DFT results

Crystal & Symmetry & Case & Method & Result \\
\hline
orthorhombic Ca$_2$AuSi$_3$ & Fmmm, #69 & - & r²SCAN & density of states at the Fermi energy including spin-orbit interaction 0.13 per eV per atom \\
rhombohedral Sr$_6$YFe(BO$_3$)$_6$ & R$\bar{3}$, #148 & - & r2SCAN+U & Pugh's ratio B/G 1.82; longitudinal speed of sound 5.93 km/s; transverse speed of sound 3.34 km/s; average speed of sound 3.72 km/s; Θ$_D$ 479 K; lower limit of lattice thermal conductivity 1.3 W/m·K \\
monoclinic C$_5$H$_5$AgO$_4$ & C2/c, #15 & - & r2SCAN+rVV10 & ∂E$_g$/∂p -1.8 meV/GPa; calculated change in band gap per unit volumetric strain 0.02 eV; calculated volume deformation potential of the minimum direct band gap 1.53 eV; B 12.7 GPa \\
orthorhombic Bi$_4$O$_4$Se$_3$ & Amm2, #38 & Lu-on-Bi substitution & r2SCAN, against HSE06's band edges & acceptor level above the VBM 0.91 eV; deepest defect level measured from the nearest band edge 0.32 eV; peak emission energy E$_{em}$ of the defect 0.15 eV; classical carrier capture barrier ΔE$_b$ 0.01 eV \\
orthorhombic LaAu$_3$Bi & Cmcm, #63 & - & r²SCAN & spectral width of the hyperbolic regime 0.00 eV; average interband ε₂ between 800 and 2500 nm 38 \\
tetragonal V$_3$W$_2$Ru & P4/mmm, #123 & - & r²SCAN & σ$_{abs}$/V for a small spherical nanoparticle in water at λ = 400–700 nm 9.4 μm²/μm³; σ$_{abs}$/V for a small spherical nanoparticle in water at λ = 700–1350 nm 3.8 μm²/μm³ \\
tetragonal VMnIrGa & I$\bar{4}$m2, #119 & - & r²SCAN & imaginary part of the interband dielectric function at 3 eV 19; imaginary part of the interband dielectric function at 5 eV 9.4 \\
cubic ScPdCdZn & F$\bar{4}$3m, #216 & - & GGA-PBEsol & stiffness matrix element C44 45.21 GPa; isotropically averaged Drude plasma energy 5.306 eV; orientationally averaged ρλ figure of merit 10.37 10⁻¹⁶ Ω m²; Poisson's ratio (Voigt–Reuss–Hill average) 0.408 \\